[HSE06] cubic LaGaO3 (Pm-3m): unit cell volume (5 atoms) = 58.05 Å³
[HSE06] hexagonal LuInS2 (P63/mmc): volume of the unit cell (8 atoms) = 198.3 Å³, volume per atom = 24.78 Å³
[PBE] cubic La4Rh6Ni6Si (Im-3m): volume of the unit cell (Z = 2) = 565.4 Å³
[PBEsol] orthorhombic MnNi5AlGa (Fmm2): conventional cell volume (Z = 4) = 361.5 Å³
[revTPSS] B2 FeCo: unit-cell volume = 22.08 Å³, number of atoms in the cell = 2
[r2SCAN] Ti2CdN (R-3m): cell volume (hexagonal axes) = 342.7 Å³, number of atoms in the cell = 24
[PBE] rhombohedral Mg3P2O8 (R-3m): volume of the unit cell (hexagonal axes, 39 atoms) = 393.5 Å³
[HSE06] tetragonal Cd2OSe (I-42d): unit cell volume (Z = 4) = 345.9 Å³, volume per atom = 21.62 Å³
[HISS] tetragonal HfIn2Tl (I-4m2): volume of the conventional unit cell (Z = 2) = 179.3 Å³
[LDA] hexagonal TiAl (P-6m2): cell volume V = 31.31 Å³, number of atoms in the cell = 2
[PET-OMAD-S (machine-learned potential)] orthorhombic Ba3ZrTi2O9 (Pmm2): volume of the conventional unit cell (15 atoms) = 201.7 Å³, volume per atom = 13.45 Å³
[r2SCAN+D3(BJ)] GeF4 (I-43m): unit cell volume = 151.2 Å³, number of atoms in the cell = 10
[r2SCAN+rVV10] Cs2LiAlTe2Br2 (P2/c): unit cell volume = 595.4 Å³, number of atoms in the cell = 16
[LDA] monoclinic Bi5GeS5 (C2/m): cell volume = 567.5 Å³, number of formula units Z = 2, volume per atom = 25.80 Å³
[r2SCAN] monoclinic Na4AlTiSi2O8(PO4) (Cc): volume of the conventional unit cell (Z = 4) = 949.2 Å³
[r2SCAN] monoclinic Ba3ErNp2O9 (Cm): unit cell volume = 498.6 Å³, number of atoms in the cell = 30, volume per atom = 16.62 Å³
[r2SCAN] tetragonal TiMoN (I-4m2): unit cell volume = 142.6 Å³, number of atoms in the cell = 12
[r2SCAN] triclinic Co2NiCu4 (P1): conventional cell volume = 78.52 Å³, number of formula units Z = 1
[r2SCAN] orthorhombic MgTi4N2 (Cmcm): volume of the conventional unit cell (Z = 4) = 364.8 Å³, volume per atom = 13.03 Å³
[r2SCAN] tetragonal Ga2BiSb (P-4m2): unit cell volume = 121.6 Å³, number of atoms in the cell = 4
[vdW-DF-cx] antiperovskite Ca3PbO (Pm-3m): cell volume (Z = 1) = 111.7 Å³, volume per atom = 22.33 Å³
[r2SCAN] tetragonal YTaO4 (I-4m2): unit cell volume (12 atoms) = 176.9 Å³
[r2SCAN+rVV10] stannite Cu2CdSnSe4: volume of the conventional unit cell = 387.2 Å³, number of formula units Z = 2, volume per atom = 24.20 Å³
[r2SCAN] ScNiCoIn (F-43m): unit cell volume (Z = 4) = 243.6 Å³
[r2SCAN] hexagonal MgYAg (P-62m): conventional cell volume (9 atoms) = 210.9 Å³
[r2SCAN] monoclinic TiGeO4 (P21/c): conventional cell volume (Z = 2) = 118.9 Å³, volume per atom = 9.907 Å³
[PBEsol] tetragonal Mo2BC (I-4m2): unit cell volume = 157.7 Å³, number of formula units Z = 4
[rev-vdW-DF2] orthorhombic Ti2I5Br (Amm2): unit cell volume = 541.3 Å³, number of formula units Z = 2
[EAM (force field)] orthorhombic Ti2Cu3 (Cmcm) (remark: doubtful: it relaxed to a cell whose proportions differ from the given one's by over 8%): volume of the conventional unit cell (Z = 4) = 284.4 Å³
[HISS] delafossite AgAlO2 (R-3m): cell volume V (hexagonal axes, Z = 3) = 130.9 Å³
[PBEsol] MnSe (P63/mmc): cell volume V (Z = 2) = 70.81 Å³, volume per atom = 17.70 Å³
[r2SCAN] Mg2AuN (R3m): volume of the conventional unit cell (hexagonal axes) = 171.5 Å³, number of formula units Z = 3